Simulation summary

Ag2Au7Cu (Pm)
functional: DFT (r2SCAN)
unit cell volume: 169.3 Å³
number of atoms in the cell: 10
volume per atom: 16.93 Å³

pilsenite (Bi4Te3) (R-3m)
functional: r2SCAN+rVV10
conventional cell volume (hexagonal axes): 727.4 Å³
number of formula units Z: 3

perovskite CdSnO3
functional: DFT (r2SCAN)
volume of the unit cell: 242.4 Å³
number of formula units Z: 4

NaCu3Te2 (R-3m)
functional: r2SCAN+D3
unit cell volume (hexagonal axes, Z = 3): 358.7 Å³

Cs2ScAgF6 (Fm-3m)
functional: BEEF-vdW
cell volume: 800.6 Å³
number of formula units Z: 4
volume per atom: 20.01 Å³

Mn3Ru4AgO12 (Im-3)
functional: PBE+U
unit-cell volume: 434.4 Å³
number of atoms in the cell: 40

B2O3 (C2)
functional: r2SCAN+rVV10
conventional cell volume: 98.50 Å³
number of atoms in the cell: 10

SrZrAu2Zn2 (P-3m1)
functional: GAM
volume of the conventional unit cell (6 atoms): 137.2 Å³

L12-ordered Pt3Cu
functional: r2SCAN+SOC
cell volume (4 atoms): 57.63 Å³
volume per atom: 14.41 Å³

MnNiRhSn (F-43m)
functional: DFT (r2SCAN)
volume of the unit cell: 234.4 Å³
number of atoms in the cell: 16
volume per atom: 14.65 Å³

double perovskite Ba2LuSbO6
functional: DFT (PBEsol)
volume of the unit cell: 580.3 Å³
number of atoms in the cell: 40

Y2GaAs (Cmcm)
functional: DFT (r2SCAN)
volume of the unit cell: 392.5 Å³
number of atoms in the cell: 16
volume per atom: 24.53 Å³

Al2O2Te (I4/mmm)
functional: MACE-MPA-0 (machine-learned potential)
cell volume: 145.5 Å³
number of formula units Z: 2
volume per atom: 14.55 Å³

alpha-WCl6
functional: PBE+D3
unit cell volume (hexagonal axes, 21 atoms): 544.7 Å³

Mg2CdHgTe3Se (P1)
functional: PET-OMAD-S (machine-learned potential)
unit cell volume: 256.9 Å³
number of formula units Z: 1

CsBe2BO3F2 (R32)
functional: SevenNet-l3i5 (machine-learned potential)
cell volume V (hexagonal axes, 27 atoms): 382.4 Å³
volume per atom: 14.16 Å³